formula; symmetry; case; functional; result
FePSe; P21/c; uniaxially strained by -0.75% along [001]; DFT-PBEsol; "E_strained − E_unstrained 0.931 meV atom⁻¹; uniaxial stress (tension positive) -2.660 GPa"
ordered Sn0.125Ge0.8125Si0.0625; P3m1; strained +1.8% in shear between [0001] and [11-20]; GFN1-xTB (tight binding); "E_strained − E_unstrained 0.625 meV atom⁻¹; shear stress 0.443 GPa"
Na2PtSe2; Cmc21; +2.4% strain along [010], no Poisson relaxation; DFT-r2SCAN; "E_strained − E_unstrained 1.881 meV atom⁻¹; uniaxial stress (tension positive) 1.075 GPa"
MgCN2; P63/mmc; -3.6% uniaxial strain along [1-100], other dimensions held; DFT-r2SCAN; "E_strained − E_unstrained 8.072 meV atom⁻¹; uniaxial stress (tension positive) -6.330 GPa"
SiCl3; R-3; -2.4% (0001) biaxial strain; r²SCAN+D3(BJ); "E_strained − E_unstrained 3.491 meV atom⁻¹; mean biaxial stress (tension positive) -0.686 GPa"
Sr3Al3Si2SbO14; P321; +0.75% (0001) biaxial strain; DFT-PBEsol; "E_strained − E_unstrained 0.629 meV atom⁻¹; mean biaxial stress (tension positive) 1.260 GPa"
VFeCoGa; F-43m; +0.8% (001) biaxial strain; SevenNet-0 (machine-learned potential); "E_strained − E_unstrained 0.624 meV atom⁻¹; mean biaxial stress (tension positive) 1.082 GPa"
BeTe; F-43m; +1% strain along [001], no Poisson relaxation; vdW-DF3-opt2; "E_strained − E_unstrained 0.317 meV atom⁻¹; uniaxial stress (tension positive) 1.000 GPa"
CuHg2GaSe4; I-4; strained +2.25% in shear between [110] and [001]; DFT-PBEsol; "E_strained − E_unstrained 1.130 meV atom⁻¹; shear stress 0.654 GPa"
Pt7Pb; Fm-3m; -2% (110) biaxial strain; DFT-r2SCAN; "E_strained − E_unstrained 5.828 meV atom⁻¹; mean biaxial stress (tension positive) -2.718 GPa"
wurtzite ZnSe; P63mc; +3.6% shear strain between [11-20] and [1-100]; DFT-PBEsol; "E_strained − E_unstrained 2.475 meV atom⁻¹; shear stress 0.983 GPa"
beta-Ga2O3; C2/m; +3% biaxial strain in the (010) plane; vdW-DF3-opt1; "E_strained − E_unstrained 18.40 meV atom⁻¹; mean biaxial stress (tension positive) 9.613 GPa"
ordered In0.4Ga0.6As0.8Sb0.2; R3m; -2% (0001) biaxial strain; SG4; "E_strained − E_unstrained 8.133 meV atom⁻¹; mean biaxial stress (tension positive) -2.437 GPa"
ordered PbS0.25Te0.75; C2/m; +1.5% strain along [010], no Poisson relaxation; DFT-PBEsol; "E_strained − E_unstrained 1.769 meV atom⁻¹; uniaxial stress (tension positive) 1.194 GPa"
ordered Ga0.25Al0.75As0.25Sb0.75; P3m1; uniaxially strained by +1.2% along [0001]; DFT-PBEsol; "E_strained − E_unstrained 1.281 meV atom⁻¹; uniaxial stress (tension positive) 1.260 GPa"
MgO; Fm-3m; -0.8% uniaxial strain along [110]; PET-OMAD-S (machine-learned potential); "E_strained − E_unstrained 0.602 meV atom⁻¹; uniaxial stress (tension positive) -2.604 GPa"
Al2GeSe; I-42d; +3% (001) biaxial strain; SevenNet-0 (machine-learned potential); "E_strained − E_unstrained 7.711 meV atom⁻¹; mean biaxial stress (tension positive) 1.699 GPa"
ordered Sc0.25Ga0.25Al0.5N; Cmmm; +2.4% strain along [100], no Poisson relaxation; TM; "E_strained − E_unstrained 7.544 meV atom⁻¹; uniaxial stress (tension positive) 10.85 GPa"
Hg3Zn3SSe5; P3m1; +1.2% (0001) biaxial strain; DFT-PBEsol; "E_strained − E_unstrained 1.770 meV atom⁻¹; mean biaxial stress (tension positive) 1.102 GPa"
CuAgAl2C2O2Cl8; P1; uniaxially strained by -0.75% along [010]; r²SCAN+D3(BJ); "E_strained − E_unstrained 0.130 meV atom⁻¹; uniaxial stress (tension positive) -0.235 GPa"
Al7PAs6; R3m; -1% (0001) biaxial strain; PET-MAD-S 1.6 (machine-learned potential); "E_strained − E_unstrained 2.115 meV atom⁻¹; mean biaxial stress (tension positive) -1.573 GPa"
Ga2AlPAs2; I-4m2; biaxially strained by +1.6% in the (001) plane, cell otherwise fixed; DFT-r2SCAN; "E_strained − E_unstrained 5.863 meV atom⁻¹; mean biaxial stress (tension positive) 2.696 GPa"
MgAg2SnSe4; I-42m; +1% biaxial strain in the (100) plane; AM05; "E_strained − E_unstrained 0.623 meV atom⁻¹; mean biaxial stress (tension positive) 0.370 GPa"
B4P3Sb; Amm2; uniaxially strained by -0.75% along [100]; PET-OMat-S (machine-learned potential); "E_strained − E_unstrained 0.637 meV atom⁻¹; uniaxial stress (tension positive) -2.052 GPa"